DFT results

When hexagonal Ge1 Mn2 in No. 194 ((0001) biaxial strain, ε = -1%) is calculated with r2SCAN, the magnetic moment is 2.11 Bohr magnetons per atom.
We ran r2SCAN on Sn2B2O7 in C2/m and found that its magnetic moment is 0.00 Bohr magnetons per atom.
We ran rVV10 on cubic Sn3 U1 in No. 221 (remark: not the ground state; doubtful) and found that its magnetic moment is 0.52 Bohr magnetons per atom.
When Fe4AsTe3 in P-43m is calculated with r2SCAN, the magnetic moment is 0.00 Bohr magnetons per atom.
When monoclinic Cr1 Se3 Tl1 Zn1 in No. 11 is calculated with r2SCAN, the magnetic moment is 0.00 Bohr magnetons per atom.
When tetragonal Co1 Mn2 Zn1 in No. 99 ((100) biaxial strain, ε = +1.5%) is calculated with PBEsol (remark: doubtful), the magnetic moment is 0.36 Bohr magnetons per atom.
When cubic Al1 Sn1 V6 in No. 200 is calculated with r2SCAN, the magnetic moment is 0.31 Bohr magnetons per atom.
When triclinic H1 O3 Rb1 Se1 in No. 2 is calculated with r2SCAN, the magnetic moment is 0.00 Bohr magnetons per atom.